{"compound": "Ag16PbMg8Ge7Se32", "space_group": "P-4, no. 81", "method": "HSEsol", "unit-cell volume (64 atoms) [Å³]": 1624}
{"compound": "Ga6P3SbAs2", "space_group": "Cm, no. 8", "method": "MACE-MPA-0 (machine-learned potential)", "volume of the unit cell [Å³]": 557.2, "number of formula units Z": 2}
{"compound": "RbVI3", "space_group": "P63/mmc", "method": "LDA+U", "remark": "not the ground state", "cell volume V [Å³]": 353.2, "number of atoms in the cell": 10, "volume per atom [Å³]": 35.32}
{"compound": "In3SnGeSbAs2", "space_group": "R3m, no. 160", "method": "r2SCAN meta-GGA", "volume of the conventional unit cell (hexagonal axes, Z = 3) [Å³]": 725.8}
{"compound": "LuYSc2O6", "space_group": "P4/mmm, no. 123", "method": "DFT (PBE)", "volume of the conventional unit cell (Z = 1) [Å³]": 128.3}
{"compound": "Rb2LaBiTe2S2", "space_group": "P2/m", "method": "r2SCAN+SOC", "volume of the conventional unit cell (8 atoms) [Å³]": 286.0}
{"compound": "La16ThScZn18Si18", "space_group": "P-6, no. 174", "method": "r2SCAN meta-GGA", "volume of the unit cell (54 atoms) [Å³]": 1200, "volume per atom [Å³]": 22.23}
{"compound": "Rh2CoAl4", "space_group": "R-3m", "method": "r2SCAN+rVV10", "unit cell volume (hexagonal axes) [Å³]": 294.3, "number of formula units Z": 3}
{"compound": "CdHgSnS4", "space_group": "I-4", "method": "DFT (PBEsol)", "conventional cell volume (Z = 2) [Å³]": 345.0}
{"compound": "antimony trifluoride (SbF3)", "space_group": "Ama2, no. 40", "method": "rVV10", "volume of the conventional unit cell (Z = 4) [Å³]": 253.4}
{"compound": "La4310 (La4Ni3O10)", "space_group": "I4/mmm, no. 139", "method": "r2SCAN meta-GGA", "volume of the conventional unit cell (34 atoms) [Å³]": 409.7}
{"compound": "orthorhombic perovskite lanthanum scandate", "method": "BLYP", "unit-cell volume (Z = 4) [Å³]": 279.4, "volume per atom [Å³]": 13.97}
{"compound": "BaIrSnO6", "space_group": "P312", "method": "DFT (PBEsol)", "remark": "not the ground state", "unit cell volume [Å³]": 140.5, "number of formula units Z": 1}
{"compound": "HgGa2S2", "space_group": "Pbca", "method": "r2SCAN+rVV10", "volume of the unit cell (Z = 4) [Å³]": 475.8}
{"compound": "MgHg3Ir2Cu6", "space_group": "R3m, no. 160", "method": "PET-MAD-S 1.6 (machine-learned potential)", "unit cell volume (hexagonal axes, 36 atoms) [Å³]": 536.4}
{"compound": "CuMnInSe3", "space_group": "Cm, no. 8", "method": "r2SCAN+rVV10", "volume of the conventional unit cell (12 atoms) [Å³]": 291.8}
{"compound": "Cd3HgSe4", "space_group": "P3m1, no. 156", "method": "DFT (PBEsol)", "volume of the conventional unit cell [Å³]": 455.4, "number of atoms in the cell": 16, "volume per atom [Å³]": 28.46}
{"compound": "VP", "space_group": "Cmcm", "method": "SevenNet-l3i5 (machine-learned potential)", "remark": "doubtful: it relaxed to a cell whose proportions differ from the given one's by over 8%", "cell volume V (Z = 4) [Å³]": 106.1}
{"compound": "Ba5Bi2OSe", "space_group": "P4/mmm, no. 123", "method": "AM05", "unit cell volume [Å³]": 336.8, "number of atoms in the cell": 9}
{"compound": "LuHfN", "space_group": "P-6m2, no. 187", "method": "r2SCAN meta-GGA", "cell volume V [Å³]": 99.65, "number of formula units Z": 2}
{"compound": "CsCo2F7", "space_group": "P4/mmm, no. 123", "method": "r2SCAN+U", "unit cell volume [Å³]": 152.8, "number of formula units Z": 1}
{"compound": "Nb4NiPdS8", "space_group": "P-1, no. 2", "method": "DFT (PBEsol)", "unit-cell volume [Å³]": 229.1, "number of formula units Z": 1}
{"compound": "Mg4NiS5", "space_group": "P-3m1", "method": "r2SCAN meta-GGA", "cell volume V [Å³]": 169.4, "number of atoms in the cell": 10}
{"compound": "Cs3Rh2H9", "space_group": "P6_3/mmc, no. 194", "method": "r2SCAN meta-GGA", "unit-cell volume [Å³]": 525.3, "number of atoms in the cell": 28}
{"compound": "Pt12AgGa3", "space_group": "P4/mmm, no. 123", "method": "r2SCAN meta-GGA", "unit cell volume (Z = 1) [Å³]": 241.9}
{"compound": "Ti4VAl", "space_group": "Amm2, no. 38", "method": "r2SCAN meta-GGA", "cell volume V [Å³]": 194.0, "number of formula units Z": 2, "volume per atom [Å³]": 16.17}
{"compound": "PbCu4Au3O12", "space_group": "Im-3, no. 204", "method": "r2SCAN+U", "cell volume (Z = 2) [Å³]": 421.6}
{"compound": "Ti4Mo3", "space_group": "R-3m, no. 166", "method": "EAM (force field)", "unit cell volume (hexagonal axes, Z = 3) [Å³]": 353.1, "volume per atom [Å³]": 16.82}
{"compound": "TlRbLi2TeSe", "space_group": "Pm, no. 6", "method": "PET-OMat-S (machine-learned potential)", "unit cell volume [Å³]": 697.6, "number of atoms in the cell": 24}
{"compound": "RuSe2", "space_group": "Pa-3", "method": "AM05", "unit cell volume [Å³]": 211.6, "number of atoms in the cell": 12}
{"compound": "sodium carbonate (Na2CO3)", "space_group": "P6_3/mmc, no. 194", "method": "DFT (PBE)", "unit-cell volume (12 atoms) [Å³]": 152.7}
{"compound": "Zr6NbN8", "space_group": "P6_3/mmc, no. 194", "method": "r2SCAN meta-GGA", "cell volume V (Z = 2) [Å³]": 373.2, "volume per atom [Å³]": 12.44}